| Crystal | Symmetry | Method | Remark | Result |
|---|---|---|---|---|
| In₃GeO₆ | Cmc2₁, No. 36 | r²SCAN | - | CIE L* 15; a* value 15; b* value -18; metric chroma C*ab 23 |
| Tl₂IrSbO₈ | Cmmm, No. 65 | AM05 | doubtful: it includes the strain energy of another functional's geometry | formation enthalpy -0.80 eV per atom |
| Rh₄ZrMgSc₂ | R3̄m, No. 166 | r²SCAN | - | real part of the dielectric function at 633 nm -4.1; imaginary dielectric function ε2(633 nm) 12 |
| TiPd9Zn2 | P4/mmm | r²SCAN | - | plasma energy ħω_p 4.20 eV; square root of the mean-square Fermi velocity 3.40 ×10⁵ m/s; resistivity–mean free path product (ρλ) 11.2 ×10⁻¹⁶ Ω m²; lowest free-carrier plasma energy 2.98 eV; Drude plasma energy (maximum over directions) 4.69 eV; best-axis ρλ 9.45 ×10⁻¹⁶ Ω m² |